DFT-r2SCAN run on rhombohedral V2RhC (space group R3m, No. 160) finished: volume of the conventional unit cell (hexagonal axes, Z = 3) = 136.4 Å³
r²SCAN+rVV10 run on tetragonal Pd5HgZn2 (space group I4/mmm, No. 139) finished: volume of the conventional unit cell (Z = 2) = 236.8 Å³
DFT-r2SCAN run on Cs2LuScTe4 (space group R-3m) finished: volume of the conventional unit cell (hexagonal axes) = 895.9 Å³, number of formula units Z = 3
DFT-r2SCAN run on RuB2 (space group Pmmn) finished: volume of the conventional unit cell (6 atoms) = 53.94 Å³, volume per atom = 8.990 Å³